Simulation summary

Compound  Symmetry  Method  Remark  Result
ordered PbSe0.5Te0.5  No. 10  hybrid DFT (HSE06)  -  conventional cell volume 383.3 Å³; number of atoms in the cell 12
ZnGe2O5  C2/c  rigid-ion Morse (force field)  -  unit cell volume 360.3 Å³; number of formula units Z 4
intermetallic ErMn6Sn6  No. 191  DFT (r2SCAN)  -  volume of the conventional unit cell (Z = 1) 249.2 Å³
Hf3Se4Te2  No. 156  optPBE-vdW  -  unit cell volume (9 atoms) 253.3 Å³
calcium iridium germanide CaIr2Ge2  No. 139  hybrid DFT (HSE06)  -  unit cell volume (Z = 2) 178.6 Å³
manganese platinum indium nitride Mn6PtInN2  No. 225  DFT (r2SCAN)  -  volume of the unit cell 518.4 Å³; number of formula units Z 4
NbIrZn  P-6m2  PET-MAD-S 1.6 (machine-learned potential)  -  unit cell volume 45.61 Å³; number of atoms in the cell 3
lutetium iron chromium oxide LuFe2CrO6  No. 1  r2SCAN+U  -  volume of the unit cell 845.6 Å³; number of formula units Z 8
cadmium magnesium selenide Cd2MgSe3  No. 119  DFT (PBEsol)  -  volume of the unit cell 330.1 Å³; number of atoms in the cell 12
WPt6Cu5  Cmmm  EAM (force field)  doubtful: it relaxed to a cell whose proportions differ from the given one's by over 8%  volume of the unit cell 323.4 Å³; number of atoms in the cell 24; volume per atom 13.48 Å³
manganese sulfide MnS2  No. 164  vdW-DF-cx  -  unit cell volume 49.92 Å³; number of formula units Z 1
ScTi2N2  Immm  DFT (r2SCAN)  -  unit-cell volume 123.3 Å³; number of atoms in the cell 10; volume per atom 12.33 Å³